Simulation summary

## Cd2 Pb1 Se1 Te2 in Cm, monoclinic
hybrid DFT (HSE06) results
unit cell volume (12 atoms): 438.5 Å³

## Ac5AsP4 in P63/mmc
r²SCAN+rVV10 results
unit cell volume: 632.6 Å³
number of formula units Z: 2

## Al1 In1 Se3 in Cc, monoclinic
HSEsol results
unit cell volume (Z = 4): 532.8 Å³

## La5 Pd1 Te2 in Pbam, orthorhombic
r²SCAN+rVV10 results
unit cell volume (16 atoms): 497.9 Å³

## Cs1 Sc1 Se1 Te1 in R3m, rhombohedral
optB88-vdW results
unit cell volume (hexagonal axes): 388.3 Å³
number of atoms in the cell: 12

## B1 C3 Ru2 in Fmm2, orthorhombic
DFT-PBEsol results
unit cell volume: 416.8 Å³
number of formula units Z: 8

## gamma-NH4Br
r²SCAN+rVV10 results
unit cell volume (12 atoms): 128.9 Å³

## Co1 Pt1 S4 in C2/m, monoclinic
r²SCAN+rVV10 results
unit cell volume: 196.3 Å³
number of atoms in the cell: 12

## Au1 N1 Sr2 in R-3m, rhombohedral
PBEsol+D3 results
unit cell volume (hexagonal axes): 272.5 Å³
number of atoms in the cell: 12
volume per atom: 22.70 Å³

## F3 Pd1 Tl1 in Fd-3m, cubic
DFT (r2SCAN) results
unit cell volume (Z = 16): 1412 Å³
volume per atom: 17.65 Å³

## Ba1 N2 Ti1 in I-42d, tetragonal
SOGGA results
unit cell volume (16 atoms): 262.9 Å³

## O4 Sn1 W1 in I4_1/a, tetragonal
r²SCAN+rVV10 results
unit cell volume: 338.9 Å³
number of atoms in the cell: 24

## HfZr3O8 in P-4m2
DFT-PBE results
unit cell volume (12 atoms): 137.9 Å³

## Co1 Ni3 in R-3m, rhombohedral
hybrid DFT (HSE06) results
remark: doubtful: the cell isn't fully relaxed
unit cell volume (hexagonal axes, 12 atoms): 133.4 Å³

## corundum (Al2O3)
vdW-DF2 results
unit cell volume (hexagonal axes, 30 atoms): 270.6 Å³

## Cs2Se in Pnma
DFT-PBE results
unit cell volume (12 atoms): 558.3 Å³

## In2Ga2PAs3 in R3m
MACE-MPA-0 (machine-learned potential) results
unit cell volume (hexagonal axes): 622.6 Å³
number of atoms in the cell: 24

## Ba2 Cl1 In1 O3 in P4/nmm, tetragonal
DFT (r2SCAN) results
unit cell volume (Z = 2): 270.9 Å³

## LiCuFeSnS4 in I-4
DFT (r2SCAN) results
unit cell volume: 327.7 Å³
number of formula units Z: 2
volume per atom: 20.48 Å³

## S4 Te4 Ti1 W3 in Pm, monoclinic
PBE+D3(BJ) results
unit cell volume: 256.1 Å³
number of atoms in the cell: 12

## Ga3 In1 P4 in Cm, monoclinic
DFT-PBE results
unit cell volume: 355.3 Å³
number of formula units Z: 2

## BaTi(PO4)2 in C2/c
DFT (r2SCAN) results
unit cell volume: 667.2 Å³
number of formula units Z: 4

## F1 Li1 Sr1 Te1 in P4/nmm, tetragonal
PET-MAD-S 1.6 (machine-learned potential) results
unit cell volume: 176.4 Å³
number of atoms in the cell: 8

## Bi1 Br2 Li3 Se2 in R-3m, rhombohedral
r²SCAN+D4 results
unit cell volume (hexagonal axes, Z = 3): 539.5 Å³